DFT results

KTl6In7S14 [#148], temperature: 600, bands: hse06, doping: 19 | Boltzmann transport at a constant relaxation time (r2SCAN's bands fitted to HSE06's, with spin-orbit coupling) | thermopower at n = 10¹⁹ cm⁻³ and T = 600 K within the constant scattering time approximation -390 μV K⁻¹ | electron conductivity effective mass at 600 K and a carrier concentration of 10¹⁹ cm⁻³ 0.39 m0 | electron Fermi-surface complexity factor (carrier density 10¹⁹ cm⁻³, T = 600 K) 4.3 | maximum n-type power factor at 600 K (τ = 10 fs) 31.3 μW/(cm K²) | n-type PF_max (best axis, 600 K, τ = 10 fs) 39.2 μW/(cm K²) | n-type power factor anisotropy at 600 K (best-axis peak over worst-axis value at the same doping) 1.4